Calculated properties

Task: estimate the MACE-MPA-0 (machine-learned potential) result for 1T-RhTe$_{2}$ (space group P$\bar{3}$m1, no. 164).
Answer: volume of the unit cell 75.96 Å³ and number of atoms in the cell 3